Formula, Space group, Case, Theory, Remark, WF [eV]
YNi3Al9(0001), R32, Y2Al3 termination above 3 Al, DFT (r2SCAN), -, 4.02
Ca2Au3GaAl4(001), P-4m2, Ca termination above Au, DFT (r2SCAN), -, 2.49
Zr4CuGa(101), P4/mcc, 6.1 Å thick film, DFT-PBEsol, -, 3.67
A15 Ti3Ir(221), -, -, DFT-PBEsol, -, 3.72
VCoGe(100), Pnma, 6.0 Å thick film, BEEF-vdW, -, 3.80
LiFe2Ru6Al3, Immm, (001) surface, DFT (r2SCAN), -, 3.89
Ti6CBi2(101), I4/mmm, 9.7 Å thick film, DFT-PBEsol, -, 3.98
NbWB, Cmcm, (001) surface, DFT (r2SCAN), -, 3.82
La3RhPd, P21/c, (10-2) surface, DFT (r2SCAN), -, 2.47
bilayer calcium ruthenate (Ca3Ru2O7), P2/c, "(010)-oriented surface, 2 O termination above O", DFT (r2SCAN), -, 4.13
indium(II) telluride (InTe), Fm-3m, (311)-oriented surface, r2SCAN+rVV10, -, 4.48
Zr3O(0001), R32, O termination above 3 Zr, DFT (r2SCAN), -, 3.92
Sc2Pt4GaAl, P-3m1, "(10-10) surface, ending in GaAl over ScPt2", DFT (r2SCAN), -, 4.07
Hf2TaS3Se3, R3, "sheet, 2 layers", HSE06+D3(BJ), doubtful, 4.94
Y7Al2Te2(010), Imm2, -, DFT (r2SCAN), -, 3.47
Ni2HfSb(10-12), P6_3/mmc, NSP calculation, DFT (r2SCAN), -, 4.01
Y3InS(101), Pnma, -, r2SCAN+rVV10, -, 3.24
CaLa2Pd, -, "slab model of the (100) surface, approximately 11 Å thick, indexed in the unit cell of the ordered structure", hybrid DFT (HSE06), doubtful: this k-mesh is coarse for a metal, 2.72
Mo2NiRu, Pmmn, "(001) surface, no spin", DFT (r2SCAN), -, 4.79
Nb6IrSi(114), P-4m2, -, DFT (r2SCAN), -, 3.93
VNiGa(110), I4mm, 11.3 Å thick film, DFT-PBEsol, -, 4.50
NbH, Cccm, "(110) surface, ending in half a plane of NbH2 over Nb", DFT (r2SCAN), -, 3.98
Sr4Mn3Ge3O15, P63/m, "(11-20) surface, ending in 3 O over SrGeO", DFT (r2SCAN), -, 3.27
Fe3ZnN(310), Pm-3m, -, DFT (r2SCAN), -, 4.13